First-principles data

When RbYS4 in P4/nbm is calculated with r²SCAN, the isochoric heat capacity (50 K) is 40.2 J/(mol K), the isochoric heat capacity (100 K) is 87.0 J/(mol K), the isochoric heat capacity (200 K) is 124.2 J/(mol K), the isochoric heat capacity (298 K) is 136.8 J/(mol K), the isochoric heat capacity (600 K) is 145.8 J/(mol K) and the isochoric heat capacity (1000 K) is 148.2 J/(mol K). When GdP in Fm-3m is calculated with r²SCAN, the isochoric heat capacity (50 K) is 13.6 J/(mol K), the isochoric heat capacity (100 K) is 29.6 J/(mol K), the isochoric heat capacity (200 K) is 42.6 J/(mol K), the isochoric heat capacity (298 K) is 46.4 J/(mol K), the isochoric heat capacity (600 K) is 49.0 J/(mol K) and the isochoric heat capacity (1000 K) is 49.6 J/(mol K). We ran r²SCAN on La4Ga6O15 in Ima2 and found that its isochoric heat capacity (50 K) is 95 J/(mol K), its isochoric heat capacity (100 K) is 228 J/(mol K), its isochoric heat capacity (200 K) is 398 J/(mol K), its isochoric heat capacity (298 K) is 488 J/(mol K), its isochoric heat capacity (600 K) is 580 J/(mol K) and its isochoric heat capacity (1000 K) is 608 J/(mol K). When La2ZnPtO6 in R-3 is calculated with r²SCAN, the isochoric heat capacity (50 K) is 47 J/(mol K), the isochoric heat capacity (100 K) is 104 J/(mol K), the isochoric heat capacity (200 K) is 171 J/(mol K), the isochoric heat capacity (298 K) is 204 J/(mol K), the isochoric heat capacity (600 K) is 236 J/(mol K) and the isochoric heat capacity (1000 K) is 244 J/(mol K).